compound; symmetry; system; method; near-Fermi-level density of states (DOS, window half-width ≈ 0.4 eV) [states/eV per atom]
PtTa2S2Se4; -; P at the Se position (PSe) (3-fold site) in a sheet, doped with 12.5% phosphorus; SOGGA; 0.254
Ta4W3Ir; Pmmm; -; optB86b-vdW; 0.529
NbPt3; I4/mmm; Pd substituting for Pt (site 1 of 2), 6.67% Pd; vdW-DF3-opt2; 0.558
Ag2AsS3; Cm; -; r2SCAN; 0.341